Calculated properties

| formula | symmetry | theory | remark | result |
|---|---|---|---|---|
| ZrPb5BaO8 | Immm, #71 | MACE-MPA-0 (machine-learned potential) | - | wavenumber of the lowest-lying optical phonon at the Brillouin zone centre (negative if imaginary) -216.5 cm⁻¹ |
| silicon(IV) bromide | I-43m, #217 | HSE06+D3 | - | theoretical minimum direct band gap 5.596 eV; optical transition energy (median) 10.37 eV |
| TmNbO4 | C2/c | r²SCAN | - | average vibrational frequency of the thulium atoms 134 cm⁻¹; average vibrational frequency of the niobium atoms 266 cm⁻¹; average vibrational frequency of the oxygen atoms 450 cm⁻¹ |
| Mn3O5F | P-1 | r²SCAN+U | - | stiffness matrix element C44 97.1 GPa; stiffness matrix element C55 118 GPa; stiffness matrix element C66 125 GPa; stiffness matrix element C14 22.1 GPa; stiffness matrix element C15 -28.9 GPa; stiffness matrix element C16 28.9 GPa |
| BaCdOS | P63mc | r²SCAN | - | electron effective mass in the ab plane 0.24 m0; me* along c 0.49 m0 |
| Mg4PtSn | C2/c | r²SCAN | - | σ_abs/V for a small spherical nanoparticle in water at λ = 400–700 nm 14 μm²/μm³; σ_abs/V for a small spherical nanoparticle in water at λ = 700–1350 nm 4.2 μm²/μm³ |
| La2Si | Pnma, #62 | r²SCAN | - | ⟨q_Bader⟩(La) 1.00 e; ⟨q_Bader⟩(Si) -2.00 e |
| Fm-3m BaO(100)/P63/mmc Al5C3N(0001) stack | - | r²SCAN+rVV10 with HSE06 band edges | - | valence band lineup (BaO measured from Al5C3N) -1.47 eV; conduction band lineup (BaO measured from Al5C3N) -0.540 eV |
| Cu2ZrTe3 | C2/m | vdW-DF-C09 | doubtful: it includes the strain energy of another functional's geometry | ΔEf -0.40 eV atom⁻¹ |
| AmLiCs2Br6 | Fm-3m, #225 | r²SCAN+rVV10 | - | magnetization M 0.60 μB/atom |
| CaMg2SbAs | P3m1 | HSE06 with spin–orbit coupling | - | σ/τ at zero doping and T = 900 K 0.0022 ×10¹⁸ per Ω m s |
| Zr2HfCa3N6 | C2/m, #12 | r²SCAN | - | one-dimensional rms displacement of Ca atoms at 298 K 0.065 Å; one-dimensional rms displacement of Hf atoms at 298 K 0.058 Å; one-dimensional rms displacement of Zr atoms at 298 K 0.059 Å; one-dimensional rms displacement of N atoms at 298 K 0.065 Å |